First-principles data

Formula & Space group & Functional & Result \\
\hline
Ga$_2$TeSe & P3m1 & rev-vdW-DF2 & volume of the unit cell 221.9 Å³; number of atoms in the cell 8 \\
IrPtCu$_6$ & P$\bar{6}$m2 & PBEsol & volume of the unit cell (8 atoms) 98.02 Å³ \\
NaCl$_3$ & Pa$\bar{3}$ & r2SCAN & volume of the unit cell (Z = 4) 396.2 Å³ \\
Hg$_4$SeTe$_3$ & P3m1 & PBEsol & volume of the unit cell 265.7 Å³; number of atoms in the cell 8 \\
NaLi2AsBr6 & R-3 & r²SCAN+D3(BJ)-ATM & volume of the unit cell (hexagonal axes) 785.1 Å³; number of formula units Z 3; volume per atom 26.17 Å³ \\
Ca$_2$GaSi$_3$ & Fmmm & r2SCAN & volume of the unit cell (48 atoms) 996.0 Å³; volume per atom 20.75 Å³ \\
CaIr$_3$Si$_2$ & Imma & r2SCAN & volume of the unit cell 385.4 Å³; number of atoms in the cell 24; volume per atom 16.06 Å³ \\
Zr$_6$PtBi$_2$ & P$\bar{6}$2m & PBEsol & volume of the unit cell (Z = 1) 199.0 Å³ \\
LuSeCl & F-43m & SevenNet-0+D3(BJ) (machine-learned potential) & volume of the unit cell (12 atoms) 282.1 Å³ \\
ZnHgSTe & Pmm2 & r2SCAN & volume of the unit cell 214.7 Å³; number of formula units Z 2 \\
Sr$_4$ScO$_5$ & P$\bar{1}$ & r2SCAN & volume of the unit cell (20 atoms) 310.8 Å³ \\
Cs$_4$CdNi$_3$F$_{12}$ & R$\bar{3}$m & r2SCAN & volume of the unit cell (hexagonal axes) 998.6 Å³; number of formula units Z 3 \\